Calculated properties

DFT (LDA) gives S (Cmcm) (at 6 GPa) a theoretical Eg^dir of 0.890 eV.